r2SCAN run on ordered Mg₀.₇₅Cd₀.₁₂₅Zn₀.₁₂₅O [P4/mmm] finished: electron polaron coupling constant α = 1.61, stabilisation energy of the electron polaron = 123 meV, polaron effective mass m*p (electron) = 0.40 m₀, average LO phonon energy = 75 meV
r2SCAN+rVV10 and r2SCAN run on Ba₂ZnHfS₅ [Cmc2₁] finished: electron polaron coupling constant α = 2.18, stabilisation energy of the electron polaron = 63 meV, polaron effective mass m*p (electron) = 0.90 m₀, valence-band Fröhlich constant = 2.69, hole polaron binding energy = 77 meV, hole polaron effective mass = 1.7 m₀
r2SCAN+rVV10 and r2SCAN run on GeSi₂As₃ [C2/m] finished: electron polaron coupling constant α = 0.081, stabilisation energy of the electron polaron = 2.5 meV, polaron effective mass m*p (electron) = 0.40 m₀, valence-band Fröhlich constant = 0.138, hole polaron binding energy = 4.5 meV, hole polaron effective mass = 0.49 m₀
r2SCAN+rVV10 and r2SCAN run on Rb₂As₃ [Fmmm] finished: electron polaron coupling constant α = 1.68, stabilisation energy of the electron polaron = 23 meV, polaron effective mass m*p (electron) = 0.93 m₀, valence-band Fröhlich constant = 1.55, hole polaron binding energy = 21 meV, hole polaron effective mass = 0.76 m₀
r2SCAN run on Pb₂O₃ [R3̄] finished: electron polaron coupling constant α = 2.05, stabilisation energy of the electron polaron = 111 meV, polaron effective mass m*p (electron) = 1.9 m₀, valence-band Fröhlich constant = 2.33, hole polaron binding energy = 122 meV, hole polaron effective mass = 2.5 m₀
r2SCAN run on LaBiSnO₆ [P3̄1c] finished: electron polaron coupling constant α = 2.25, stabilisation energy of the electron polaron = 126 meV, polaron effective mass m*p (electron) = 0.93 m₀, average LO phonon energy = 54 meV
r2SCAN run on Na₅Nd₄Si₄O₁₆F [I4̄] finished: electron polaron coupling constant α = 3.07, stabilisation energy of the electron polaron = 167 meV, polaron effective mass m*p (electron) = 1.0 m₀, valence-band Fröhlich constant = 14.0, average LO phonon energy = 52 meV
r2SCAN run on Be2(BO3)F [R-3c] finished: electron polaron coupling constant α = 1.77, stabilisation energy of the electron polaron = 222 meV, polaron effective mass m*p (electron) = 0.86 m₀, valence-band Fröhlich constant = 3.47, hole polaron binding energy = 443 meV, hole polaron effective mass = 5.2 m₀
r2SCAN run on Ba₂Mg₂B₂TeO₁₀ [Cmce] finished: electron polaron coupling constant α = 2.89, stabilisation energy of the electron polaron = 168 meV, polaron effective mass m*p (electron) = 1.2 m₀, valence-band Fröhlich constant = 8.53, average LO phonon energy = 56 meV
r2SCAN run on AgBS2O8 [P4/ncc] finished: electron polaron coupling constant α = 5.21, stabilisation energy of the electron polaron = 187 meV, polaron effective mass m*p (electron) = 3.0 m₀, average LO phonon energy = 33 meV
r2SCAN+rVV10 and r2SCAN run on AgZnInTe₃ [Cm] finished: electron polaron coupling constant α = 0.170, stabilisation energy of the electron polaron = 3.6 meV, polaron effective mass m*p (electron) = 0.082 m₀, average LO phonon energy = 21 meV
r2SCAN run on Tl₂C₂O₄ [P2₁/c] finished: electron polaron coupling constant α = 6.11, valence-band Fröhlich constant = 6.07, average LO phonon energy = 25 meV
r2SCAN run on NiAs-type BaO [P6₃/mmc] finished: electron polaron coupling constant α = 2.44, stabilisation energy of the electron polaron = 127 meV, polaron effective mass m*p (electron) = 0.95 m₀, average LO phonon energy = 50 meV
r2SCAN run on RbBe2P3O10 [C2/c] finished: electron polaron coupling constant α = 3.35, stabilisation energy of the electron polaron = 183 meV, polaron effective mass m*p (electron) = 1.1 m₀, valence-band Fröhlich constant = 21.4, average LO phonon energy = 52 meV
r2SCAN+rVV10 and r2SCAN run on Mg₂In₂S₅ [P3̄m1] finished: electron polaron coupling constant α = 0.986, stabilisation energy of the electron polaron = 33 meV, polaron effective mass m*p (electron) = 0.27 m₀, average LO phonon energy = 33 meV
r2SCAN run on ZrTi2O6 [P1] finished: electron polaron coupling constant α = 6.73, valence-band Fröhlich constant = 3.69, hole polaron binding energy = 330 meV, average LO phonon energy = 85 meV
r2SCAN run on CuCd₂InS₄ [I4̄2m] finished: electron polaron coupling constant α = 0.292, stabilisation energy of the electron polaron = 10 meV, polaron effective mass m*p (electron) = 0.12 m₀, valence-band Fröhlich constant = 0.850, hole polaron binding energy = 30 meV, average LO phonon energy = 35 meV
r2SCAN run on Ca2AlNbO6 [P21/c] finished: electron polaron coupling constant α = 3.48, stabilisation energy of the electron polaron = 305 meV, average LO phonon energy = 83 meV
r2SCAN run on Sr2CdWO6 [P21/c] finished: electron polaron coupling constant α = 3.53, stabilisation energy of the electron polaron = 241 meV, average LO phonon energy = 65 meV
r2SCAN run on ScAuGe [F4̄3m] finished: electron polaron coupling constant α = 0.059, stabilisation energy of the electron polaron = 1.6 meV, polaron effective mass m*p (electron) = 0.66 m₀, valence-band Fröhlich constant = 0.048, hole polaron binding energy = 1.3 meV, hole polaron effective mass = 0.49 m₀
r2SCAN run on spinel Ag₂MoO₄ finished: electron polaron coupling constant α = 2.26, stabilisation energy of the electron polaron = 78 meV, polaron effective mass m*p (electron) = 1.4 m₀, valence-band Fröhlich constant = 4.01, hole polaron binding energy = 143 meV, hole polaron effective mass = 7.7 m₀
r2SCAN run on langasite-type Sr₃Ga₃TaSi₂O₁₄ finished: electron polaron coupling constant α = 3.27, stabilisation energy of the electron polaron = 185 meV, polaron effective mass m*p (electron) = 1.4 m₀, average LO phonon energy = 54 meV
r2SCAN+rVV10 and r2SCAN run on PdAu₂F₆ [P1̄] finished: electron polaron coupling constant α = 1.18, stabilisation energy of the electron polaron = 52 meV, polaron effective mass m*p (electron) = 2.1 m₀, valence-band Fröhlich constant = 1.70, hole polaron binding energy = 76 meV, hole polaron effective mass = 6.4 m₀
r2SCAN run on Ho₃CuSnS₇ [P6₃] finished: electron polaron coupling constant α = 1.36, stabilisation energy of the electron polaron = 44 meV, polaron effective mass m*p (electron) = 0.87 m₀, valence-band Fröhlich constant = 1.60, hole polaron binding energy = 52 meV, hole polaron effective mass = 1.3 m₀
r2SCAN run on BaSnTeO₆ [P3̄1c] finished: electron polaron coupling constant α = 2.49, stabilisation energy of the electron polaron = 124 meV, polaron effective mass m*p (electron) = 0.76 m₀, valence-band Fröhlich constant = 9.83, average LO phonon energy = 48 meV
r2SCAN run on Ba₂LaBiO₆ [C2/m] finished: electron polaron coupling constant α = 2.15, stabilisation energy of the electron polaron = 111 meV, polaron effective mass m*p (electron) = 0.73 m₀, average LO phonon energy = 50 meV
r2SCAN run on Ca₂LaAgF₈ [I4/mmm] finished: electron polaron coupling constant α = 3.79, stabilisation energy of the electron polaron = 207 meV, polaron effective mass m*p (electron) = 1.5 m₀, average LO phonon energy = 52 meV
r2SCAN run on ReGaSi [P4/nmm] finished: electron polaron coupling constant α = 0.403, stabilisation energy of the electron polaron = 15 meV, polaron effective mass m*p (electron) = 0.55 m₀, average LO phonon energy = 38 meV
r2SCAN+rVV10 and r2SCAN run on SnGeSe4 [P-42c] finished: electron polaron coupling constant α = 0.519, stabilisation energy of the electron polaron = 10 meV, polaron effective mass m*p (electron) = 0.19 m₀, valence-band Fröhlich constant = 0.840, hole polaron binding energy = 16 meV, hole polaron effective mass = 0.48 m₀